Simulation summary

When tetragonal ordered LiI₀.₅Cl₀.₅ (P4̄m2) is calculated with r²SCAN, the theoretical band gap is 4.56 eV. We ran HSE06@PBE on hexagonal diamond silicon (under biaxial strain of +3% in the (0001) plane) and found that its theoretical band gap is 0.93 eV. As measured, unstrained Si (4H, P63/mmc) has an optical gap of 1.2 eV (single crystal). We ran r2SCAN+rVV10 on rhombohedral Li₂BaCd₂Ge₂ (R3̄m) and found that its formation energy is -0.42 eV/atom. When triclinic NaPdPCl₆ (P1̄) is calculated with the Bethe-Salpeter equation (on r2SCAN's bands), the height of the lowest singlet exciton above the lowest triplet is 503.2 meV, the binding energy of the lowest singlet exciton by the Bethe-Salpeter equation is 1.997 eV and the separation of the lowest singlet from the first that isn't dark is 375 meV. We ran r²SCAN on cubic ZrMnRh₂ (Fm3̄m) and found that its largest atomic moment is 4.12 μB, its magnetisation is 0.90 T, its size of the spin polarisation at Fermi level is 10 % and its lead of parallel spins over the best other order is 70 meV per magnetic atom. We ran r2SCANh on triclinic CoMoCl₆ (P1) and found that its band gap by r2SCANh is 1.05 eV and its excess of the least direct gap over the band gap by r2SCANh is 0.00 eV. When rhombohedral Sr₂N (strontium subnitride) (R3̄m) is calculated with rev-vdW-DF2, the density is 3.63 g/cm³, the energy above competing phases is -88 meV/atom and the states at Fermi level is 0.34 per eV per atom. When it is measured, the density is 3.547 g/cm³ (X-ray). We ran PET-OMAD-S+D3(BJ) (machine-learned potential) on zinc-blende BeS (F-43m) and found that its volume is 13.8 Å³/atom. We ran GGA-PBEsol on tetragonal PbZnSe₂ (P4̄m2) (remark: without LO-TO splitting) and found that its highest zone-center phonon frequency is 180 cm-1. When tetragonal Ca₂MnSb₂ (P4₂/mcm) is calculated with r²SCAN, the net magnetic moment is 0.00 μB/atom. We ran HSE06@PBE on orthorhombic LaLuAl₂O₆ (Imm2) (under biaxial strain of -1.5% in the (100) plane) and found that its theoretical band gap is 6.32 eV. We ran HSE on tetragonal AcOI (actinium oxyiodide) (P4/nmm) and found that its theoretical band gap is 4.80 eV. We ran r²SCAN on rhombohedral Al₃NSO₆ (R3m) and found that its volume is 10.2 Å³/atom. We ran PBE0@PBE on a (001)-oriented monoclinic ordered Ge₀.₄Si₀.₆ surface (C2/m) (hydrogen-terminated film, 5.3 Å thick) and found that its theoretical band gap is 3.64 eV. When hexagonal ordered Mg₀.₂₅Zn₀.₇₅ (P6₃/mmc) is calculated with MACE-MPA-0 (machine-learned potential), the formation energy is -0.07 eV/atom. When tetragonal Cs₂TiI₄Br₂ (I4/mmm) is calculated with r2SCAN+rVV10, the net magnetic moment is 0.00 μB/atom.